Simulation summary

crystal	symmetry	theory	remark	net magnetic moment [μB per formula unit]
antimony(III) oxide	P21, #4	r2SCAN+rVV10	-	0.00
nickel iridium germanide (Ni9IrGe2)	Cmmm, #65	DFT (r2SCAN)	-	4.66
Cr-Sn-Bi compound Cr2SnBi	P-6m2, #187	r2SCAN+rVV10	-	0.00
Mg-Mn-Ru compound MgMnRu2	R-3m, #166	hybrid DFT (HSE06)	another spin order may be lower	1.47
Cs2ZrO3	Cmcm	hybrid DFT (HSE06)	-	0.00
cesium thorium nickel germanide (CsThNi4Ge4)	P4/mmm, #123	r2SCAN+rVV10	-	0.88
copper iron fluoride (CuFeF4)	Cmmm, #65	rSCAN	another spin order may be lower	5.00
Cs8Co2S5Br3	Cm, #8	DFT (r2SCAN)	the magnetic order is undecided	0.00
scandium indium germanide (Sc5InGe2)	I4/mcm, #140	DFT (r2SCAN)	-	0.00
barium hafnium titanium oxide (Ba8HfTi7O24)	I4/mmm, #139	DFT (r2SCAN)	-	0.00
Mg24Zn7RuO32	Pm-3m	DFT (r2SCAN)	-	0.00
magnesium zinc sulfide (MgZnS2)	Pmn21, #31	r2SCAN+rVV10	-	0.00
rubidium rhodium oxide (Rb4RhO4)	C2/m, #12	M06-SX	another spin order may be lower	3.00
Zn5SbTe3Br	P1, #1	DFT (r2SCAN)	-	0.00
Ta-Co compound TaCo2	Fd-3m, #227	WC	-	0.54
Tl2CdF4	I4/mmm	r2SCAN+rVV10	-	0.00
Li3Pu3TaS8	R-3m	DFT (r2SCAN)	-	16.00
Y-Pt-Pb compound YPtPb	F-43m, #216	DFT-PBEsol	-	0.00
B-site ordered inverse spinel nickel ferrite	P4122, #91	r2SCAN+U+rVV10	-	2.00
yttrium gallium chromium oxide (Y3Ga3Cr2O12)	Ia-3d, #230	r2SCAN+U	-	0.00
lithium neptunium sulfide (Li3NpS4)	Pmmm, #47	DFT-PBEsol	another spin order may be lower	2.00
MnC2N2S2	P-1, #2	LDA+U	-	0.00
cerium manganese oxide (Ce2MnO4)	Fd-3m, #227	r2SCAN+U	-	0.00
zircon-type hafnium silicate	-	hybrid DFT (HSE06)	-	0.00
La-Y-Ni-Zn compound LaYNiZn3	Cm, #8	DFT-PBE	-	0.00
nickel rhenium oxide (Ni3Re4O12)	Im-3, #204	DFT-PBE	-	0.00
Zr-V-Ru compound ZrV3Ru4	P4/mmm, #123	optB88-vdW	another spin order may be lower	2.02
Lu-Os-Pd compound LuOsPd	Pnma, #62	DFT (r2SCAN)	-	0.00
ramsayite (Na2Ti2Si2O9)	-	DFT (r2SCAN)	-	0.00
actinium palladium ruthenium oxide (AcPdRuO6)	P-31c, #163	DFT (r2SCAN)	-	0.00
Sc-Co-Cu compound Sc3CoCu2	P4/mmm, #123	vdW-DF-C09	-	0.34
Cu-Ag compound Cu3Ag17	P1, #1	r2SCAN+rVV10	-	0.00